Calculated properties

Zr3GeO8 (space group I-42m) by r2SCAN → bulk elastic modulus 219 GPa
MgF2 (space group Pbcn), interstitial H by r2SCAN with HSE06 band edges → luminescence band width at 300 K for capture of a hole by the defect with charge -1 1.07 eV